ZnNiMnO4 [P4122]
functional: HSE06
ion-clamped dielectric constant: 5.16
refractive index (RI): 2.27
birefringence δ: 0.018
reflectivity below the band gap: 0.151
electronic polarizability: 9.84 Å³ per formula unit